Crystal  Space group  Case  experiment  Functional  Result
protactinium diantimonide (PaSb2)  P4/nmm, no. 129  -  -  r²SCAN+rVV10  energy above hull 0.0 meV/atom; cohesive energy 4.78 eV/atom; states at Fermi level 0.78 per eV per atom; unenhanced Sommerfeld coefficient 5.52 mJ/(mol K²); density 9.72 g/cm³; formation energy with spin-orbit coupling -0.665 eV/atom
RhCo6Pt  P4/mmm  -  -  PBEsol+DMFT  electronic heat capacity coefficient γ 95.92 mJ/(mol K²)
Rh  P63/mmc  +2% biaxial strain in the (0001) plane, other dimensions held  unstrained Rh (fcc, Fm-3m): Sommerfeld coefficient = 4.9 mJ/(mol K²)  PBEsol+DMFT  electronic heat capacity coefficient γ 4.411 mJ/(mol K²)
NiRu4Ir7  P-1, no. 2  -  -  r2SCAN  energy above hull 35 meV/atom; cohesive energy 6.65 eV/atom; states at Fermi level 0.96 per eV per atom; unenhanced Sommerfeld coefficient 27.1 mJ/(mol K²); density 18.25 g/cm³; formation energy with spin-orbit coupling -0.018 eV/atom
Y5PtCu4  P4/mmm, no. 123  -  -  r2SCAN  energy above hull 46 meV/atom; cohesive energy 4.62 eV/atom; states at Fermi level 0.59 per eV per atom; unenhanced Sommerfeld coefficient 14.0 mJ/(mol K²); density 7.11 g/cm³; formation energy with spin-orbit coupling -0.428 eV/atom
Ca2LaCu2Zn2Si4  Immm, no. 71  -  -  r2SCAN  energy above hull 57 meV/atom; cohesive energy 3.92 eV/atom; states at Fermi level 0.31 per eV per atom; unenhanced Sommerfeld coefficient 8.0 mJ/(mol K²); density 4.61 g/cm³
Y3Pt4Si2  C2/m, no. 12  -  -  r2SCAN  energy above hull 32 meV/atom; cohesive energy 6.21 eV/atom; states at Fermi level 0.43 per eV per atom; unenhanced Sommerfeld coefficient 9.09 mJ/(mol K²); density 10.53 g/cm³; formation energy with spin-orbit coupling -1.259 eV/atom
tau-Ti3Co20B6  -  -  -  r2SCAN  energy above hull 77 meV/atom; cohesive energy 5.29 eV/atom; states at Fermi level 0.58 per eV per atom; unenhanced Sommerfeld coefficient 39.4 mJ/(mol K²); density 8.05 g/cm³